Computed values

DFT-r2SCAN gives CrOF (Pmmn) an interlayer slip barrier per unit area of 6.91 meV Å⁻² and an interlayer slip barrier (harder-to-shear interface if there are two) of 6.91 meV Å⁻².
DFT-r2SCAN gives AlB4As5 (R3m) a mean atomic volume of 15.4 Å³/atom.